Computed values

We ran r2SCAN on Hf2KNb2O12Sr3 [P-4m2] and found that its rms electron velocity at the Fermi level is 4.04 10⁵ m/s, its a-axis plasma energy ħω_p is 2.54 eV, its ħω_p,b is 2.54 eV and its ħω_p,c is 2.48 eV.

When C2GaTi3 MAX phase is calculated with r2SCAN, the rms electron velocity at the Fermi level is 4.71 10⁵ m/s, the a-axis plasma energy ħω_p is 4.21 eV, the ħω_p,b is 4.21 eV and the ħω_p,c is 1.85 eV.